DFT results

When Ta7Cr (Cmmm, No. 65) is calculated with SevenNet-l3i5 (machine-learned potential), the lowest zone-center optical phonon frequency (negative if imaginary) is 55.75 cm-1.